Computed values

formula & symmetry & system & method & result \\
\hline
RbRhPuS3 & P21/m & - & r²SCAN+rVV10 & mean atomic volume 26.1 Å^3/atom \\
KFeSiO4 & P63 & - & hybrid DFT (HSE06) & theoretical lowest direct bandgap 4.62 eV \\
F4 Mg1 Mn1 & Cmmm, orthorhombic & - & r²SCAN+U shifted to the HSE06 gap & direct absorption onset at α = 1 μm⁻¹ 6.53 eV; theoretical absorption onset relative to the band gap 1.42 eV; direct absorption onset at α = 10 μm⁻¹ 9.17 eV; coefficient of direct absorption for 589 nm light 0.00 per μm; theoretical maximum power conversion efficiency of a 0.5 μm thick solar cell from direct absorption 0.0 % \\
La2YbSnO6 & R-3 & - & hybrid DFT (HSE06) & theoretical lowest direct bandgap 1.51 eV; theoretical fundamental gap including spin–orbit effects 0.97 eV; theoretical minimum direct band gap with spin-orbit coupling 1.01 eV \\
1T-HfSe2 & P-3m1 & holes & PBEsol on HSE06 bands + spin-orbit coupling & carrier drift mobility (300 K) 88 cm2/V·s; μ$_w$ (300 K) 34 cm2/V·s; D(300 K) 2.3 cm²/s; transport lifetime τ$_{tr}$ at room temperature 19 fs; acoustic phonon contribution to resistivity (to the nearest 5%) 0.00; 300 K effective mass for conductivity calculations 0.38 m₀ \\
Co1 Ir8 & I4/mmm, tetragonal & - & DFT (r2SCAN) & electronic density of states near the Fermi level (within about 0.2 eV) 0.944 states/eV per atom; Voigt–Reuss–Hill shear modulus 224.8 GPa; VRH Young's modulus 559.7 GPa; elastic modulus C$_{11}$ 689.8 GPa; elastic modulus C$_{12}$ 165.9 GPa; elastic modulus C$_{13}$ 244.2 GPa \\
Cl5 Gd2 I1 & Pm, monoclinic & - & r²SCAN+rVV10 shifted to the HSE06 gap & direct absorption onset at α = 1 μm⁻¹ 3.87 eV; theoretical absorption onset relative to the band gap 0.12 eV; direct absorption onset at α = 10 μm⁻¹ 5.20 eV; coefficient of direct absorption for 589 nm light 0.00 per μm; theoretical maximum power conversion efficiency of a 0.5 μm thick solar cell from direct absorption 0.1 % \\
Mg2 N8 Si5 & Cc, monoclinic & n-type conduction & r²SCAN + spin-orbit coupling & highest power factor normalised by the relaxation time at room temperature 2.7 ×10¹⁰ W/(m K² s); highest power factor normalised by the relaxation time at 600 K 7.3 ×10¹⁰ W/(m K² s); highest power factor normalised by the relaxation time at 900 K 13 ×10¹⁰ W/(m K² s) \\